[r²SCAN+rVV10] FeGa₃₁Sb₂₄As₈ (space group Cm): unit cell volume = 3433 Å³, number of formula units Z = 2
[GGA-PBEsol] Sc₃Au₅ (space group P4/mmm): unit cell volume (Z = 1) = 144.9 Å³, volume per atom = 18.12 Å³
[HISS] Y₂Mn₃OsSi₄ (space group P-4m2) (remark: doubtful): unit cell volume (Z = 1) = 172.3 Å³
[DFT-LDA] Fe5Co4Ni (space group P4/mmm): unit cell volume = 105.7 Å³, number of formula units Z = 1
[HSEsol] CaZn3Al4 (space group P4/mmm): unit cell volume = 147.5 Å³, number of atoms in the cell = 8, volume per atom = 18.44 Å³
[r²SCAN] CaBiPuO₆ (space group P-31c): unit cell volume = 273.8 Å³, number of formula units Z = 2
[r²SCAN+D3(BJ)-ATM] Ti₅Se₄ (space group I4/m): unit cell volume = 322.0 Å³, number of formula units Z = 2, volume per atom = 17.89 Å³
[r²SCAN] BaCaPCl (space group R3m): unit cell volume (hexagonal axes, Z = 3) = 364.9 Å³